First-principles data

Formula  Symmetry  System  Method  Remark  Result
(110)-oriented MnFe$_{4}$Ni$_{5}$ surface  P4/m  11.7 Å thin film  r2SCAN  -  density of states within about 0.2 eV of the Fermi energy 0.599 states/eV per atom; spin polarization around the Fermi energy -52.19 %; largest atomic spin magnetic moment 3.668 μ_B
TiS$_{2}$  -  nanosheet, isotropic in-plane strain of +1%  r2SCAN  -  IP 6.21 eV
SrIn  I4/mmm  -  r2SCAN  -  elastic stiffness C11 63.4 GPa; elastic stiffness C12 10.4 GPa; elastic stiffness C13 21.8 GPa; elastic stiffness C33 47.0 GPa; elastic stiffness C44 21.8 GPa; elastic stiffness C66 21.6 GPa
cubic CdSe(110) covered by TbMg(110)  -  -  r2SCAN+rVV10  this method failed a lab check: work of separation  work of separation 1.78 J m⁻²
Cu$_{2}$MoSe$_{4}$  I$\bar{4}$2m  hole-type charge carriers  HSE06 with spin–orbit coupling  -  (S²σ/τ)_max at T = 300 K subject to abs(S) ≥ 100 μV/K 8.3 ×10¹⁰ W/(m K² s)
(110)-oriented cubic ZnO$_{2}$ surface  -  O termination above Zn$_{2}$O$_{2}$  r2SCAN  -  height of occupied surface states above the valence-band maximum (VBM) 0.18 eV; surface LUMO depth below the bulk conduction band minimum 0.70 eV; half the trace of the surface stress tensor (tensile positive) 1.8 N/m
Sc$_{2}$N  R$\bar{3}$m  -  r2SCAN  -  r2SCAN resistivity of a square wire of width 8 nm at 300 K, including any spin-orbit correction 34.0 micro-ohm cm; electron transport relaxation time τ$_{tr}$ at 300 K (Drude model, r2SCAN, incl. any SOC correction) 12.2 fs; ρ$_{ph}$(77 K) from Ziman's formula (r2SCAN, with any SOC correction) 2.03 micro-ohm cm; plasma frequency (r2SCAN, with any SOC correction) 3.54 eV; phonon-limited TCR at 300 K (r2SCAN, including any SOC correction) 0.439 % per K; ρ$_{max}$/ρ$_{min}$ over directions (r2SCAN, SOC-corrected where applicable) 3.95
ScTiSb  P4/nmm  -  r2SCAN+rVV10  -  density ρ 5.72 g/cm^3; E$_{compound}$ − E$_{competing}$ phases -25 meV/atom; energy of cohesion 4.81 eV atom⁻¹; DOS at the Fermi level 0.73 per eV per atom
Mg$_{15}$Co  P$\bar{6}$m2  -  r2SCAN  -  atomic volume 21.5 Å^3/atom
Ti3NiZn2  P-3m1  -  r2SCAN+rVV10  -  E$_{form}$ -0.25 eV atom⁻¹
Ba2TiO3(TeO3)  R3  -  r2SCAN  -  average Bader charge of Ba 1.61 e; average Bader charge of Ti 2.23 e; average Bader charge of Te 2.35 e; average Bader charge of O -1.30 e
NaWF5  C2/c  -  r2SCAN+U shifted to the HSE06 gap  -  static refractive index n(0) 1.50; high-frequency dielectric constant 2.24; refractive index at 589 nm 1.51; birefringence Δn at long wavelengths 0.053; optical anisotropy Δn (589 nm) 0.055; absorption threshold for vertical transitions at α = 1 μm⁻¹ 3.63 eV